DFT results

Crystal & Symmetry & Method & Result \\
\hline
Ti6In2Ge & P-62m & r2SCAN & quadrupole coupling size (Ge) 5.91 MHz; highest NQR line (Ge) 0.948 MHz \\
Y-In-Al compound Y$_6$In$_2$Al & No. 189 & r2SCAN & quadrupole coupling size (Al) 1.93 MHz; highest NQR line (Al) 0.579 MHz \\
Ti$_5$B$_2$Sb & No. 140 & r2SCAN & quadrupole coupling size (Sb) 119 MHz; highest NQR line (Sb) 35.6 MHz \\
rubidium copper manganese chloride (Rb$_3$CuMn$_2$Cl$_9$) & No. 12 & r2SCAN+U & quadrupole coupling size (Mn) 15.4 MHz; highest NQR line (Mn) 4.61 MHz \\
strontium magnesium bismuth antimonide (Sr$_2$MgBiSb) & No. 36 & r2SCAN+rVV10 & quadrupole coupling size (Bi) 205 MHz; highest NQR line (Bi) 33.9 MHz; field gradient Vzz (Sb) 10.3 ×10²¹ V/m²; field gradient's asymmetry (Sb) 0.51; quadrupole coupling size (Sb) 135 MHz; highest NQR line (Sb) 38.8 MHz \\
Sc-Pd-Al compound Sc$_2$Pd$_2$Al & No. 71 & r2SCAN & quadrupole coupling size (Pd) 226 MHz; highest NQR line (Pd) 67.3 MHz; field gradient Vzz (Al) 3.06 ×10²¹ V/m²; field gradient's asymmetry (Al) 0.66; quadrupole coupling size (Al) 10.9 MHz; highest NQR line (Al) 3.04 MHz \\
ZrMo6S8 & R-3 & r2SCAN & quadrupole coupling size (Mo) 2.34 MHz; highest NQR line (Mo) 0.682 MHz \\
Ir2CuB2 & I4/mmm & r2SCAN & quadrupole coupling size (B) 1.29 MHz; highest NQR line (B) 0.643 MHz \\
Sr-Ca-Pd compound Sr$_3$CaPd & No. 12 & r2SCAN & quadrupole coupling size (Pd) 13.9 MHz; highest NQR line (Pd) 3.93 MHz \\
Hg(ClO$_4$)$_2$·6H$_2$O & No. 164 & r2SCAN+rVV10 & quadrupole coupling size (Cl) 0.380 MHz; highest NQR line (Cl) 0.190 MHz \\
CuGaI2Br2 & C2 & r2SCAN+rVV10 & quadrupole coupling size (Ga) 3.90 MHz; highest NQR line (Ga) 1.95 MHz; field gradient Vzz (I) 54.4 ×10²¹ V/m²; field gradient's asymmetry (I) 0.62; quadrupole coupling size (I) 906 MHz; highest NQR line (I) 255 MHz \\
rubidium difluoroiodate & No. 29 & r2SCAN & quadrupole coupling size (I) 1131 MHz; highest NQR line (I) 304 MHz \\
lanthanum cobalt phosphide (LaCoP) & No. 194 & r2SCAN & quadrupole coupling size (Co) 51.0 MHz; highest NQR line (Co) 10.9 MHz; field gradient Vzz (P) 0.25 ×10²¹ V/m²; field gradient's asymmetry (P) 0.00 \\
hafnium molybdenum oxide (HfMoO$_4$) & No. 141 & r2SCAN+U & quadrupole coupling size (Mo) 0.795 MHz; highest NQR line (Mo) 0.239 MHz; field gradient Vzz (O) -3.22 ×10²¹ V/m²; field gradient's asymmetry (O) 0.93; quadrupole coupling size (O) 1.99 MHz; highest NQR line (O) 0.533 MHz \\
KCaSbI$_6$ & No. 149 & r2SCAN+rVV10 & quadrupole coupling size (Ca) 0.141 MHz; highest NQR line (Ca) 0.030 MHz; field gradient Vzz (Sb) -0.23 ×10²¹ V/m²; field gradient's asymmetry (Sb) 0.00; quadrupole coupling size (Sb) 3.03 MHz; highest NQR line (Sb) 0.908 MHz \\
Sr2Ni4BiSb3 & P-4m2 & r2SCAN & quadrupole coupling size (Bi) 565 MHz; highest NQR line (Bi) 94.1 MHz \\
Na$_3$Ba$_2$B$_6$O$_{12}$F & No. 176 & r2SCAN & quadrupole coupling size (Ba) 47.6 MHz; highest NQR line (Ba) 23.8 MHz; field gradient Vzz (B) 2.51 ×10²¹ V/m²; field gradient's asymmetry (B) 0.72; quadrupole coupling size (B) 2.47 MHz; highest NQR line (B) 1.34 MHz \\
C$_7$H$_6$ClNO$_3$S & No. 14 & r2SCAN+rVV10 & quadrupole coupling size (S) 30.3 MHz; highest NQR line (S) 15.3 MHz; field gradient Vzz (Cl) 37.0 ×10²¹ V/m²; field gradient's asymmetry (Cl) 0.08; quadrupole coupling size (Cl) 73.1 MHz; highest NQR line (Cl) 36.6 MHz \\
lithium barium lutetium oxide (LiBaLuO$_3$) & No. 63 & r2SCAN & quadrupole coupling size (Ba) 58.6 MHz; highest NQR line (Ba) 29.7 MHz; field gradient Vzz (Lu) 14.5 ×10²¹ V/m²; field gradient's asymmetry (Lu) 0.17; quadrupole coupling size (Lu) 1224 MHz; highest NQR line (Lu) 261 MHz \\
bismuth hafnium tantalum oxide (BiHfTaO$_6$) & No. 163 & r2SCAN & quadrupole coupling size (Hf) 790 MHz; highest NQR line (Hf) 169 MHz; field gradient Vzz (Ta) 8.31 ×10²¹ V/m²; field gradient's asymmetry (Ta) 0.00; quadrupole coupling size (Ta) 637 MHz; highest NQR line (Ta) 136 MHz \\
strontium manganese ruthenium oxide (Sr$_6$Mn$_2$RuO$_{12}$) & No. 12 & r2SCAN+U & quadrupole coupling size (Ru) 5.16 MHz; highest NQR line (Ru) 1.37 MHz \\
CsMoH$_2$Br$_8$ & No. 2 & r2SCAN+U+rVV10 & quadrupole coupling size (Mo) 5.02 MHz; highest NQR line (Mo) 1.34 MHz; field gradient Vzz (H) 1.53 ×10²¹ V/m²; field gradient's asymmetry (H) 0.01; quadrupole coupling size (H) 0.106 MHz; highest NQR line (H) 0.080 MHz \\
calcium hafnium niobium nitride (Ca$_2$HfNbN$_4$) & No. 10 & r2SCAN & quadrupole coupling size (Nb) 16.3 MHz; highest NQR line (Nb) 2.56 MHz \\
MnBr$_2$Cl & No. 52 & r2SCAN+U+rVV10 & quadrupole coupling size (Br) 229 MHz; highest NQR line (Br) 125 MHz; field gradient Vzz (Cl) 16.2 ×10²¹ V/m²; field gradient's asymmetry (Cl) 0.37; quadrupole coupling size (Cl) 32.0 MHz; highest NQR line (Cl) 16.4 MHz \\